We ran r2SCAN on Cr1 Li1 S4 Sn1 [Imma, No. 74] and found that its root-mean-square displacement of tin atoms along a at 298 K is 0.096 Å, its rms displacement u_rms of Sn along [010] at T = 298 K is 0.082 Å, its 298 K rms displacement ⟨u_c²⟩^(1/2) of tin atoms is 0.085 Å, its root-mean-square displacement of sulfur atoms along a at 298 K is 0.087 Å, its rms displacement u_rms of S along [010] at T = 298 K is 0.089 Å and its 298 K rms displacement ⟨u_c²⟩^(1/2) of sulfur atoms is 0.087 Å.

We ran r2SCAN on B3 V1 [Amm2, No. 38] and found that its average QTAIM charge of V is 1.32 e and its average QTAIM charge of B is -0.44 e.

We ran r2SCAN on Hf1 Ir2 Sc3 [Fmm2, No. 42] (fixed HfSc3Co2 cell) and found that its average nearest-neighbour interatomic distance is 2.677 Å and its mean bond length between the Ir site and its 10 nearest neighbours is 2.727 Å.

We ran r2SCAN on Co2 Nb3 Si1 [Fd-3m, No. 227] and found that its μ_0M_s is 0.32 T and its spin polarisation P(E_F) is 22 %.

We ran r2SCAN on Ba(NH3)(BH4)2 [Pnma] and found that its average self-force constant of Ba is 73 N/m, its average self-force constant of B is 499 N/m, its average self-force constant of N is 801 N/m and its average self-force constant of H is 176 N/m.

When Ag3 Se4 Zr1 [Pmm2, No. 25] is calculated with HSE06, the DOS within ~0.4 eV of E_F is 0.348 states/eV per atom.

We ran r2SCAN on Au3 Cu3 Ga1 [P6_3/m, No. 176] and found that its magnitude of the Ga quadrupole coupling constant is 4.15 MHz and its highest-frequency Ga NQR line is 2.07 MHz.

When Al1 Pb1 Ti6 [P-3m1, No. 164] is calculated with PBEsol, the atomic volume is 17.1 Å³/atom.

When Cu2 Pt1 Zn5 [I4/mmm, No. 139] is calculated with r2SCAN, the heat of formation is -0.26 eV per atom.

We ran r2SCAN on Co1 Mo2 P4 Ti1 [P-3m1, No. 164] and found that its wavelength at the reflectance minimum is 650 nm and its reflectivity at the dip is 46 %.

We ran r2SCAN on Co1 Cu1 Pd6 [P4/mmm, No. 123] and found that its intraband plasma frequency is 5.93 eV, its Fermi-surface rms average of v_F is 4.17 ×10⁵ m/s, its resistivity–mean free path product (ρλ) is 7.67 ×10⁻¹⁶ Ω m², its minimum plasma energy ħω_p is 5.56 eV, its ω_p,max is 6.11 eV and its resistivity scaling figure of merit ρλ for the best axis is 7.13 ×10⁻¹⁶ Ω m².

We ran r2SCAN on Cu1 In1 Pd1 Sr1 [R3m, No. 160] and found that its atomic volume is 23.8 Å³/atom.

When Sc2In2AlN5 [R3m] is calculated with PBEsol0, the softest optical mode frequency at q = 0 (negative if unstable) is 89.19 cm⁻¹.

When Mg3Pd2In2 [R-3m] is calculated with r2SCAN, the real part ε_1 of the complex permittivity for 633 nm light is -4.6 and the imaginary part of the dielectric function at 633 nm is 21.

When Ba4 Sr1 Te5 [R-3m, No. 166] is calculated with optB88-vdW, the average electron effective mass is 0.38 mₑ.

When the (0 0 1) surface plane of Bi2 In5 Te1 [Cm, No. 8] (top layer 2 Bi, then In) is calculated with r2SCAN+rVV10, the WF is 4.18 eV.

We ran r2SCAN on Co2Ni5Ir [Immm] and found that its optical reflectivity R at 450 nm is 66 %, its optical reflectivity R at 550 nm is 70 %, its optical reflectivity R at 633 nm is 71 % and its optical reflectivity R at 650 nm is 71 %.

We ran PBEsol on Pd1 Pt5 [C2/m, No. 12] and found that its theoretical electronic band gap is 0.00 eV.

We ran r2SCAN+rVV10 shifted to the HSE06 gap on EuAl2Te4 [P4/nbm] and found that its long-wavelength index of refraction is 2.49, its high-frequency dielectric constant is 6.20, its real part of the complex refractive index at 589 nm is 2.65, its long-wavelength Δn is 0.150, its refractive-index anisotropy at 589 nm is 0.176 and its threshold energy for direct absorption of 1 per micrometer is 2.41 eV.

We ran r2SCAN+rVV10 on Ba1 Cu1 La1 Te3 [Cmcm, No. 63] and found that its energy above the convex hull is 0.0 meV/atom, its energy of cohesion is 4.54 eV per atom, its density ρ is 6.04 g cm⁻³ and its DFT+SOC formation energy is -1.520 eV per atom.

We ran HSE06 on Pd1 Sn2 Sr1 [Cmcm, No. 63] and found that its incompressibility is 60 GPa.

We ran HSE06 on a zinc substitutional on copper in Cu4 Si4 Y3 [C2/m, No. 12] (1/12 substitution) and found that its energy of substitution is 0.04 eV.

We ran r2SCAN on Rh3 Y4 Zn1 [P4/mmm, No. 123] and found that its mean ε2 over 800–2500 nm (interband only, no Drude term) is 29.

When Mg3MnCl8 [R-3m] is calculated with r2SCAN+U+rVV10 shifted to the HSE06 gap, the threshold energy for direct absorption of 1 per micrometer is 6.35 eV, the theoretical absorption onset relative to the band gap is 0.94 eV, the threshold energy for direct absorption of 10 per micrometer is 7.20 eV, the absorption coefficient at 589 nm from direct transitions is 0.00 per μm and the ideal solar cell efficiency for a 0.5 μm thick absorber with direct absorption only is 0.0 %.